{"compound": "InGa3AsBi3", "space_group": "Amm2", "method": "hybrid DFT (HSE06)", "volume of the unit cell (Z = 2) [Å³]": 496.4, "volume per atom [Å³]": 31.02}
{"compound": "Cd3STe2", "space_group": "Cmc21", "method": "PET-OMAD-S (machine-learned potential)", "cell volume [Å³]": 737.2, "number of formula units Z": 4}
{"compound": "BaMoF5", "space_group": "P2_12_12_1", "method": "r2SCAN+U", "cell volume (28 atoms) [Å³]": 415.0}
{"compound": "Sc3Ga5O12", "space_group": "Ia-3d", "method": "DFT (r2SCAN)", "conventional cell volume [Å³]": 1706, "number of atoms in the cell": 160}
{"compound": "Sc3WRe5", "space_group": "P63/mcm", "method": "DFT (r2SCAN)", "volume of the unit cell (36 atoms) [Å³]": 624.2}
{"compound": "PbGeCS", "space_group": "P3m1", "method": "rev-vdW-DF2", "cell volume (4 atoms) [Å³]": 75.99}
{"compound": "Ca3Mg7Cu4", "space_group": "C2/m", "method": "DFT (r2SCAN)", "unit cell volume [Å³]": 612.4, "number of formula units Z": 2}
{"compound": "ScRhP", "space_group": "Pnma", "method": "DFT (r2SCAN)", "cell volume V [Å³]": 181.1, "number of formula units Z": 4, "volume per atom [Å³]": 15.09}
{"compound": "α-iron tetraphosphide", "space_group": "P2_1/c", "method": "optB86b-vdW", "unit-cell volume [Å³]": 432.6, "number of atoms in the cell": 30, "volume per atom [Å³]": 14.42}
{"compound": "La2Pt4GaAl3", "space_group": "P-4m2", "method": "AM05", "unit cell volume (10 atoms) [Å³]": 190.3, "volume per atom [Å³]": 19.03}
{"compound": "tetratantalum hafnium pentacarbide", "space_group": "P6_3/mmc", "method": "DFT (PBE)", "cell volume [Å³]": 231.2, "number of atoms in the cell": 20}
{"compound": "Ba5O2(O2)3", "space_group": "I4/mmm", "method": "DFT (r2SCAN)", "unit-cell volume [Å³]": 481.8, "number of atoms in the cell": 26}
{"compound": "MgSn3S4", "space_group": "R-3m", "method": "vdW-DF2", "unit cell volume (hexagonal axes) [Å³]": 610.5, "number of atoms in the cell": 24}
{"compound": "YPd2Ge2", "space_group": "P4/nmm", "method": "DFT (r2SCAN)", "cell volume (10 atoms) [Å³]": 183.3}
{"compound": "MoCo5Al2", "space_group": "R-3m", "method": "HISS", "remark": "doubtful: the run may have ended in a false, metastable or unconverged electronic or spin state", "unit cell volume (hexagonal axes, 24 atoms) [Å³]": 318.2, "volume per atom [Å³]": 13.26}
{"compound": "Cs2CoBr4", "space_group": "Pnma", "method": "r2SCAN+U+rVV10", "volume of the conventional unit cell (28 atoms) [Å³]": 1030}
{"compound": "Ni4Ga2Ge5", "space_group": "R-3m", "method": "DFT (PBEsol)", "unit cell volume (hexagonal axes, Z = 3) [Å³]": 478.2}
{"compound": "WC-type niobium(III) nitride", "method": "PW91", "unit-cell volume (2 atoms) [Å³]": 22.31}
{"compound": "NaSmP2S6", "space_group": "P21/c", "method": "MS2", "unit cell volume (Z = 4) [Å³]": 888.0, "volume per atom [Å³]": 22.20}
{"compound": "ZnIn2TiO6", "space_group": "R3", "method": "DFT (r2SCAN)", "cell volume V (hexagonal axes, Z = 3) [Å³]": 345.0, "volume per atom [Å³]": 11.50}
{"compound": "ThMnSi2", "space_group": "Cmcm", "method": "DFT (r2SCAN)", "cell volume (Z = 4) [Å³]": 295.2}
{"compound": "HgTeSe2", "space_group": "P4_2/ncm", "method": "r2SCAN+rVV10", "cell volume [Å³]": 513.8, "number of atoms in the cell": 16, "volume per atom [Å³]": 32.11}
{"compound": "bismuth(III) bromide", "space_group": "P-31m", "method": "r2SCAN+rVV10", "cell volume V [Å³]": 279.6, "number of atoms in the cell": 8, "volume per atom [Å³]": 34.96}
{"compound": "Nb3Ru", "space_group": "Cmcm", "method": "DFT (r2SCAN)", "unit-cell volume (Z = 4) [Å³]": 267.2}
{"compound": "Ga7AlTe3Se5", "space_group": "P3m1", "method": "PET-OMAD-S+D3(BJ) (machine-learned potential)", "volume of the unit cell (16 atoms) [Å³]": 396.6, "volume per atom [Å³]": 24.79}
{"compound": "strontium pyroantimonate weberite", "method": "DFT (r2SCAN)", "unit cell volume (Z = 4) [Å³]": 600.3}
{"compound": "BaEuRu2Ir2Ge4", "space_group": "C222", "method": "hybrid DFT (HSE06)", "unit cell volume [Å³]": 392.5, "number of atoms in the cell": 20, "volume per atom [Å³]": 19.62}
{"compound": "rock-salt TaC", "space_group": "Fm-3m", "method": "DFT (r2SCAN)", "unit-cell volume (8 atoms) [Å³]": 89.17, "volume per atom [Å³]": 11.15}
{"compound": "NiMn2Cr2Se6", "space_group": "P-3m1", "method": "r2SCAN+rVV10", "unit-cell volume [Å³]": 213.0, "number of atoms in the cell": 11}
{"compound": "GaBNP", "space_group": "P3m1", "method": "optB88-vdW", "unit-cell volume (Z = 1) [Å³]": 48.94}
{"compound": "W2Te3Se", "space_group": "Pm", "method": "r2SCAN+rVV10", "unit cell volume (6 atoms) [Å³]": 153.0, "volume per atom [Å³]": 25.50}
{"compound": "Y3Ru(PO4)4", "space_group": "P1", "method": "DFT (r2SCAN)", "unit cell volume [Å³]": 269.3, "number of formula units Z": 1, "volume per atom [Å³]": 11.22}